NpLiRbBr6 in P-31c by r2SCAN+U → volume magnetization μ0M 0.10 T
CrPO5H in P-1 by r2SCAN+U → volume magnetization μ0M 0.29 T, spin polarization of the density of states at the Fermi level 100 %
ZnCuAg2Cl6 in P1 by r²SCAN → volume magnetization μ0M 0.049 T
HfMn2Li3Se6 in C2/m by r²SCAN → volume magnetization μ0M 0.44 T, spin polarization of the density of states at the Fermi level 100 %
La4AuGa in P21/m by r²SCAN → volume magnetization μ0M 0.042 T, spin polarization of the density of states at the Fermi level 4 %
FeCoPd4 in P4/mmm by r²SCAN → volume magnetization μ0M 0.92 T, spin polarization of the density of states at the Fermi level -61 %
EuPdIn2 in Cmcm by r²SCAN → volume magnetization μ0M 0.88 T, spin polarization of the density of states at the Fermi level 44 %
ScTaSn in P4/nmm by r²SCAN → volume magnetization μ0M 0.075 T, spin polarization of the density of states at the Fermi level 24 %
GaZn2Ba4 in R-3m by r²SCAN → volume magnetization μ0M 0.026 T, spin polarization of the density of states at the Fermi level 28 %
Y2NiIr3Ge4 in P-4m2 by r²SCAN → volume magnetization μ0M 0.034 T, spin polarization of the density of states at the Fermi level 5 %
Rh2Ni9Co in P4/mmm by r²SCAN → volume magnetization μ0M 0.95 T, spin polarization of the density of states at the Fermi level -69 %
CrVP2O8F2 in P-1 by r2SCAN+U → volume magnetization μ0M 0.21 T
Ni5CoFe2 in Pbam by r²SCAN → volume magnetization μ0M 1.51 T, spin polarization of the density of states at the Fermi level -33 %
Ni4Nb3Ge4 in Immm by r²SCAN → volume magnetization μ0M 0.11 T, spin polarization of the density of states at the Fermi level -12 %
VP2O7 in P-1 by r2SCAN+U → volume magnetization μ0M 0.085 T
IrCuLa2O6 in P21/m by r2SCAN+U → volume magnetization μ0M 0.093 T, spin polarization of the density of states at the Fermi level -86 %